DFT results

We ran r²SCAN+rVV10 on amorphous 24.2Al2O3·43.5SiO2·32.3BaO (remark: a learned potential made the glass; this method failed its lab check; its conductivities tend to be low) and found that its harmonic (Allen-Feldman) thermal conductivity at 600 K is 0.820 W/m-K.